[r2SCAN meta-GGA] Al3 Cu2 Pd1 Sc2 Zr1 (Amm2): total EPC strength λ = 0.530, electron MFP at room temperature = 3.044 nm
[r2SCAN+rVV10] Ba3 Bi2 S1 Sr1 (Immm): splitting of the top two valence bands = 0.00 eV
[r2SCAN with HSE06 band edges] Ga2AsSb(001)–ErS interface (remark: this method failed its lab check; 4f levels left out): Schottky barrier to the valence band = 0.61 eV
[r2SCAN meta-GGA] ZnGaON (Pmc21) (remark: signs depend on the cell's orientation): ionic contribution to the Pockels coefficient r33 = 0.87 pm/V, ionic contribution to the Pockels coefficient r23 = -0.46 pm/V, ionic contribution to the Pockels coefficient r42 = -0.45 pm/V, ionic contribution to the Pockels coefficient r13 = -0.22 pm/V, ionic contribution to the Pockels coefficient r51 = 0.20 pm/V
[r2SCAN+SOC] Ca1 H9 K3 Mg2 (P-3m1): valence-band spin splitting = 0.00 meV, spin-splitting coefficient α_VB = 0.00 eV Å, conduction-band spin splitting = 0.00 meV, coefficient α of the linear-in-k spin splitting in the conduction band = 0.00 eV Å
[r2SCAN+rVV10] Ba1 Cd1 O1 Se1 (P63mc): elastic shear modulus = 21.7 GPa, Young's modulus = 57.3 GPa, Poisson coefficient = 0.32, theoretical density = 5.73 g cm⁻³, bulk modulus of elasticity = 52.2 GPa, universal anisotropy index (5G_V/G_R + K_V/K_R − 6) = 0.20
[HSE06 hybrid DFT] K1 Nb1 O3 (R3m): calculated energy band gap = 4.00 eV
[r2SCAN+rVV10] MnTiO3(01-12)/AlP(110) junction: interface separation energy = 1.21 J m⁻², shortest nearest-neighbour distance across the interface = 1.75 angstrom, interface dipole Δ = -1.37 eV
[r2SCAN+rVV10] a-Nb0.4Ta0.3Ti0.3O2.35 (remark: a learned potential made the glass; this method failed its lab check; its conductivities tend to be low): vibrational thermal conductivity at 100 K in the Allen–Feldman model = 0.408 W/m-K, vibrational thermal conductivity at 150 K in the Allen–Feldman model = 0.563 W/m-K, vibrational thermal conductivity at 200 K in the Allen–Feldman model = 0.673 W/m-K, vibrational thermal conductivity at 250 K in the Allen–Feldman model = 0.753 W/m-K, vibrational thermal conductivity at 400 K in the Allen–Feldman model = 0.887 W/m-K, vibrational thermal conductivity at 500 K in the Allen–Feldman model = 0.931 W/m-K
[r2SCAN shifted to the HSE06 gap] Ca1 Cu1 La1 S2 Se1 (Cmcm): zero-frequency electronic refractive index = 2.47, optical dielectric constant = 6.11, index of refraction at 589 nm = 2.66, long-wavelength Δn = 0.084, Δn(589 nm) = 0.074, direct optical absorption onset E_onset at 1 μm⁻¹ = 2.63 eV
[r2SCAN+rVV10] Cs1 Er1 Se2 (R-3m): mean atomic volume = 31.2 Å3/atom
[r2SCAN meta-GGA] Fe1 Mn2 Si1 (F-43m): elastic shear modulus = 100 GPa, Young's modulus = 241 GPa, Poisson coefficient = 0.21, theoretical density = 7.13 g cm⁻³, bulk modulus of elasticity = 136 GPa, universal anisotropy index (5G_V/G_R + K_V/K_R − 6) = 1.5